First-principles data

## KNb3O8 (Cmcm)
r²SCAN+rVV10 results
conventional cell volume: 714.2 Å³
number of atoms in the cell: 48
volume per atom: 14.88 Å³

## half-Heusler LiBeN
r²SCAN results
conventional cell volume: 81.60 Å³
number of formula units Z: 4

## orthorhombic FePtCoNi (#47)
GGA-PBE results
volume of the unit cell: 49.84 Å³
number of atoms in the cell: 4

## DyNi2Si2 (I4/mmm)
GGA-PBEsol results
unit cell volume (10 atoms): 145.0 Å³
volume per atom: 14.50 Å³

## rhombohedral Rh$_2$Ir$_7$HgSn$_8$Bi$_2$ (#166)
r²SCAN results
unit cell volume (hexagonal axes, 60 atoms): 1248 Å³

## hexagonal Rh$_2$Sn$_6$Ge (#194)
r²SCAN results
unit-cell volume (18 atoms): 424.1 Å³

## celestine (SrSO$_4$) (#62)
HSE06+D3 results
unit cell volume: 301.2 Å³
number of atoms in the cell: 24
volume per atom: 12.55 Å³

## monoclinic Gd$_4$TiO$_4$Se$_4$ (#12)
r²SCAN results
unit cell volume (Z = 2): 512.2 Å³

## orthorhombic FeSe$_2$
r²SCAN results
cell volume: 98.65 Å³
number of formula units Z: 2

## orthorhombic LiCdInI$_3$Br (#62)
r²SCAN results
conventional cell volume: 946.1 Å³
number of formula units Z: 4

## ScInSb2B3N3Te6 (P3)
rev-vdW-DF2 results
unit cell volume: 387.5 Å³
number of atoms in the cell: 16

## orthorhombic TiSi$_2$O$_6$ (#21)
GGA-PBE results
unit-cell volume: 290.6 Å³
number of formula units Z: 2
volume per atom: 16.15 Å³

## TiSnSe4 (P2/m)
rev-vdW-DF2 results
conventional cell volume: 145.0 Å³
number of formula units Z: 1
volume per atom: 24.16 Å³

## hexagonal LaFBr$_2$ (#194)
PET-MAD-S 1.6+D3(BJ) (machine-learned potential) results
unit cell volume (8 atoms): 213.0 Å³

## B8 AlP
HSE results
cell volume V: 63.56 Å³
number of formula units Z: 2

## CO$_2$ phase III
r²SCAN+D3(BJ)-ATM results
unit cell volume: 168.4 Å³
number of atoms in the cell: 12
volume per atom: 14.03 Å³

## orthorhombic MgNaN (#40)
vdW-DF3-opt1 results
conventional cell volume (Z = 4): 201.0 Å³

## tetragonal VTiC$_2$ (#123)
r²SCAN results
unit cell volume: 38.09 Å³
number of atoms in the cell: 4

## GaAlSe3 (Cm)
GGA-PBEsol results
conventional cell volume (20 atoms): 441.4 Å³

## scheelite-type NaO$_4$Re
PET-OMAD-S (machine-learned potential) results
unit cell volume: 335.5 Å³
number of atoms in the cell: 24

## rhombohedral Ba$_2$SSe (#166)
PET-OMAD-S (machine-learned potential) results
cell volume (hexagonal axes): 402.7 Å³
number of formula units Z: 3
volume per atom: 33.56 Å³

## tetragonal Ag$_5$Cu (#123)
optB88-vdW results
cell volume (6 atoms): 100.0 Å³
volume per atom: 16.67 Å³

## RbLuBeF6 (P21/m)
r²SCAN results
cell volume: 239.4 Å³
number of formula units Z: 2

## SiO2 (P1)
vdW-DF-cx results
cell volume: 201.9 Å³
number of formula units Z: 4
volume per atom: 16.82 Å³